Computed values

We ran r2SCAN on the (40$\bar{3}$) surface plane of monoclinic LiNi$_{3}$AlO$_{5}$ (space group No. 8) and found that its surface energy σ is 1.12 J/m².
We ran LDA on SrZnNBr (space group R-3m) and found that its min. optical phonon freq. at Γ (imag. as negative) is -38.04 cm-1.
When monoclinic C$_{8}$H$_{24}$Br$_{3}$N$_{4}$O$_{4}$Pd (space group No. 5) is calculated with r2SCAN+rVV10, the PDOS(E$_{F}$) of nitrogen 2p orbitals per eV per atom of N is 0.013, the PDOS(E$_{F}$) of hydrogen 1s orbitals per eV per atom of H is 0.00, the PDOS(E$_{F}$) of palladium 4d orbitals per eV per atom of Pd is 0.16, the PDOS(E$_{F}$) of carbon 2p orbitals per eV per atom of C is 0.001, the PDOS(E$_{F}$) of oxygen 2p orbitals per eV per atom of O is 0.00 and the PDOS(E$_{F}$) of bromine 4p orbitals per eV per atom of Br is 0.050.
We ran LDA on rhombohedral CdO (space group No. 160) and found that its min. optical phonon freq. at Γ (imag. as negative) is 42.26 cm-1.
When GeS2 (space group Cmc21) (bands: hse06, direction: fastest, kelvin: 300, field: 100, length: 50, deformation: 1.41) is calculated with ensemble Monte Carlo (on r2SCAN's valleys corrected by HSE06, with an input set by hand) (remark: with an input chosen by hand, with couplings borrowed from higher states), the electron peak velocity v$_{peak}$ is 1.29 10⁷ cm/s, the field E at which electron v$_{d}$ reaches 90% of v$_{max}$ is 110 kV/cm, the drop in electron drift velocity from its peak to its value at twice the peak field is 9 %, the electron drift velocity at 100 kV/cm is 1.14 10⁷ cm/s, the average energy per electron in an electric field of 100 kV/cm is 0.086 eV and the mean electron velocity over the first 50 nm of travel (E = 100 kV/cm) is 1.13 10⁷ cm/s.
We ran r2SCAN on BaYMg2 (space group P4/mmm) and found that its imaginary dielectric function ε$_{2}$ (interband only) at 3 eV is 7.1 and its imaginary dielectric function ε$_{2}$ (interband only) at 5 eV is 3.8.
We ran r2SCAN with HSE06 band edges on a native O interstitial (O$_{i}$) in orthorhombic Sn$_{7}$GeO$_{16}$ (space group No. 71) (in the growth that favours it most) (remark: further charges may be stable) and found that its formation energy (E$_{F}$ = E$_{g}$/2) is 3.48 eV.
When the (101) surface plane of tetragonal CaCoN (space group No. 131) is calculated with r2SCAN, the surface IP is 2.86 eV.
We ran r2SCAN on ZrTiBi (space group Cmcm) and found that its Bi 6p orbital occupancy per atom is 3.6 and its occupied Bi 6p band center relative to the Fermi level is -3.67 eV.
When tetragonal Ti$_{4}$NiAg (space group No. 123) (-1% biaxial strain in the (110) plane) is calculated with OFR2, the D(E) averaged from about 0.2 eV below to about 0.2 eV above E$_{F}$ is 0.673 states/eV per atom.
We ran HSE06 on a film with its surfaces parallel to the (100) planes of MgBiS$_{2}$Br (about 13 Å thick (on the ordered crystal's own axes), with In for the outermost Bi) and found that its IP is 5.89 eV.
When orthorhombic SrRhSn$_{2}$ (space group No. 63) is calculated with r2SCAN, the C$_{44}$ is 29.3 GPa, the C$_{55}$ is 59.3 GPa and the C$_{66}$ is 25.5 GPa.
When Cd on Ga's site next to Si on Ga's site in zinc-blende GaP (space group F-43m) is calculated with HSE06, the binding energy E$_{b}$ (Fermi level at the valence band maximum, positive means attraction) is 0.39 eV, the binding energy E$_{b}$ (Fermi level in the middle of the gap, positive means attraction) is 0.39 eV, the binding energy E$_{b}$ (Fermi level at the conduction band minimum, positive means attraction) is 0.39 eV and the binding energy E$_{b}$ (neutral defects, positive means attraction) is 2.63 eV.
We ran r2SCAN on hexagonal Laves phase LaOs$_{2}$ and found that its principal component of the electric field gradient at the lanthanum site is -5.40 ×10²¹ V/m², its La quadrupolar asymmetry parameter η$_{Q}$ is 0.00, its magnitude of the La quadrupole coupling constant is 26.9 MHz and its highest pure quadrupole resonance frequency of lanthanum is 5.77 MHz.
When tetragonal BaAgPoF (space group No. 129) is calculated with r2SCAN+rVV10, the average electron effective mass is 0.23 m_0.
When cubic Zr$_{3}$Cu$_{2}$Zn (space group No. 227) is calculated with r2SCAN, the ħω_p is 2.4 eV, the RMS Fermi speed is 0.21 ×10⁶ m/s, the electronic density of states N(E$_{F}$) for both spin directions is 0.87 per eV per atom, the electron–phonon mass-enhancement parameter λ is 1.03, the transport electron-phonon coupling constant is 1.00 and the phonon energy at which the cumulative transport electron-phonon coupling reaches half its total is 11 meV.